Computed values

C10H14Cl4 [P21] by r2SCAN+rVV10 => nearest neighbours (C–H) 1.08 Å, nearest neighbours (C–C) 1.33 Å, nearest neighbours (C–Cl) 1.74 Å
Rb2Tl3GaBr6 [C2/m] by HSE06 hybrid DFT => calculated least direct gap 3.29 eV, calculated band gap with spin-orbit coupling 3.12 eV, calculated least direct gap with spin-orbit coupling 3.14 eV
Ca3LaPd8 [R3m] by r2SCAN meta-GGA => wavelength (dip in reflectance) 480 nm, reflectance (dip in reflectance) 47 %
Zr2Nb4C3As3 [C2/c] by r2SCAN meta-GGA => plasma frequency 3.05 eV, rms Fermi velocity 4.73 ×10⁵ m/s, resistivity times mean free path 26.2 ×10⁻¹⁶ Ω m², lowest plasma frequency 2.82 eV, highest plasma frequency 3.16 eV, resistivity times mean free path along best axis 24.2 ×10⁻¹⁶ Ω m²